According to DFT-r2SCAN, TiZn2 [Fd-3m] has a unit cell volume (Z = 8) of 354.5 Å³.
According to DFT-r2SCAN, In2Ti5N4 [P-3m1, No. 164] has a unit cell volume (Z = 1) of 136.7 Å³.
At the DFT-PBEsol level, Au3Zn3As2 [Pmm2, No. 25] shows a unit cell volume of 142.5 Å³ and a number of atoms in the cell of 8.
At the DFT-r2SCAN level, SrC2-I shows a unit cell volume of 114.8 Å³ and a number of atoms in the cell of 6.